{"formula": "orthorhombic CdMgSTe", "sg": "No. 25", "xc": "PET-OMAD-S (machine-learned potential)", "unit cell volume (4 atoms) [Å³]": 113.1, "volume per atom [Å³]": 28.29}
{"formula": "tetragonal PtRhMo2", "sg": "No. 99", "xc": "DFT-PBE", "unit cell volume (Z = 1) [Å³]": 61.31, "volume per atom [Å³]": 15.33}
{"formula": "rhombohedral Bi2Sb2S3Te3", "sg": "No. 160", "xc": "PBE+D3(BJ)", "unit cell volume (hexagonal axes, 30 atoms) [Å³]": 845.7}
{"formula": "orthorhombic Sn4Ca2Se5S", "sg": "No. 65", "xc": "HISS", "volume of the unit cell [Å³]": 635.3, "number of formula units Z": 2}
{"formula": "trigonal WTa2SiC4", "sg": "No. 156", "xc": "MACE-MPA-0 (machine-learned potential)", "cell volume V (Z = 1) [Å³]": 102.4}
{"formula": "trigonal CdGeSe", "sg": "No. 156", "xc": "r2SCAN+rVV10", "volume of the unit cell (3 atoms) [Å³]": 67.59}
{"formula": "monoclinic Mo4S5Se3", "sg": "No. 8", "xc": "GFN1-xTB (tight binding)", "remark": "doubtful: it relaxed to a cell whose proportions differ from the given one's by over 8%", "unit cell volume (24 atoms) [Å³]": 449.5}
{"formula": "monoclinic Bi3SbTe6", "sg": "No. 6", "xc": "PBE+D3(BJ)", "unit cell volume [Å³]": 329.8, "number of formula units Z": 1}
{"formula": "Sr5CaAg4Li2", "sg": "C2/m", "xc": "DFT-PBEsol", "volume of the conventional unit cell (24 atoms) [Å³]": 703.2}
{"formula": "La3Ag", "sg": "P63/mmc", "xc": "DFT-PBEsol", "cell volume V [Å³]": 230.6, "number of atoms in the cell": 8}
{"formula": "trigonal MnNaKCl6", "sg": "No. 149", "xc": "MACE-MPA-0 (machine-learned potential)", "volume of the unit cell [Å³]": 281.3, "number of atoms in the cell": 9}
{"formula": "tetragonal VHf4Te4", "sg": "No. 87", "xc": "DFT-PBEsol", "unit cell volume [Å³]": 405.9, "number of atoms in the cell": 18}
{"formula": "rhombohedral Sb3AsTe6", "sg": "No. 160", "xc": "r2SCAN+rVV10", "cell volume (hexagonal axes, Z = 3) [Å³]": 948.9, "volume per atom [Å³]": 31.63}
{"formula": "orthorhombic YLaO3", "sg": "No. 73", "xc": "DFT-r2SCAN", "conventional cell volume (Z = 16) [Å³]": 1331}
{"formula": "NaCl-type RbI", "xc": "revTPSS", "volume of the unit cell [Å³]": 418.2, "number of atoms in the cell": 8}
{"formula": "cubic Tc3Re", "sg": "No. 221", "xc": "DFT-r2SCAN", "unit cell volume [Å³]": 57.60, "number of atoms in the cell": 4}
{"formula": "FrMgP", "sg": "P4/nmm", "xc": "r2SCAN+rVV10", "cell volume V (Z = 2) [Å³]": 179.9}
{"formula": "1T-NiTe2", "sg": "No. 164", "xc": "DFT (LDA)", "conventional cell volume [Å³]": 64.27, "number of atoms in the cell": 3}
{"formula": "tetragonal BiGaPd4Y4", "sg": "No. 83", "xc": "DFT-PBE", "conventional cell volume [Å³]": 222.6, "number of formula units Z": 1}
{"formula": "tetragonal ZrGeO4", "sg": "No. 141", "xc": "DFT-r2SCAN", "unit cell volume [Å³]": 282.7, "number of formula units Z": 4, "volume per atom [Å³]": 11.78}
{"formula": "RbInAl2Br8", "sg": "R-3", "xc": "r2SCAN+rVV10", "unit cell volume (hexagonal axes, Z = 3) [Å³]": 1220}
{"formula": "orthorhombic Fe4RbCsAs4", "sg": "No. 65", "xc": "SevenNet-l3i5 (machine-learned potential)", "volume of the unit cell [Å³]": 427.5, "number of atoms in the cell": 20}
{"formula": "cubic TiTaSi", "sg": "No. 216", "xc": "MACE-MPA-0 (machine-learned potential)", "cell volume V [Å³]": 220.2, "number of formula units Z": 4}
{"formula": "Sr3In2Ge", "sg": "Cmcm", "xc": "DFT-r2SCAN", "unit cell volume [Å³]": 808.6, "number of formula units Z": 4}
{"formula": "trigonal PdMnTe2", "sg": "No. 164", "xc": "MACE-MPA-0 (machine-learned potential)", "unit cell volume (Z = 1) [Å³]": 91.01}
{"formula": "orthorhombic Bi2Pd5Sr", "sg": "No. 71", "xc": "DFT-r2SCAN", "unit-cell volume [Å³]": 342.4, "number of formula units Z": 2}
{"formula": "orthorhombic Cu3Ni3Ti2", "sg": "No. 25", "xc": "DFT-r2SCAN", "volume of the conventional unit cell [Å³]": 96.00, "number of atoms in the cell": 8}
{"formula": "orthorhombic AuAgSr2AsPO8", "sg": "No. 38", "xc": "r2SCAN+D3(BJ)", "cell volume V (Z = 2) [Å³]": 405.5}
{"formula": "C14H13BrN2OS", "sg": "P-1", "xc": "r2SCAN+rVV10", "unit-cell volume [Å³]": 673.3, "number of formula units Z": 2, "volume per atom [Å³]": 10.52}
{"formula": "orthorhombic Ga5Co2Ca", "sg": "No. 71", "xc": "DFT-r2SCAN", "unit cell volume [Å³]": 263.5, "number of atoms in the cell": 16}
{"formula": "Au2Pd2In", "sg": "C2/m", "xc": "DFT-HSE06", "unit cell volume [Å³]": 169.5, "number of atoms in the cell": 10}
{"formula": "monoclinic Al4Cu3", "sg": "No. 12", "xc": "DFT-r2SCAN", "unit-cell volume [Å³]": 191.5, "number of formula units Z": 2}